crystal  symmetry  theory  energy above the convex hull [meV atom⁻¹]  crystal binding energy relative to isolated atoms [eV atom⁻¹]  D(E_F) [per eV per atom]  γ_bare [mJ/(mol K²)]  calculated density [g/cc]
Sr3Ni2Cu2As4  P-3m1  r²SCAN  57  3.88  0.37  9.5  5.81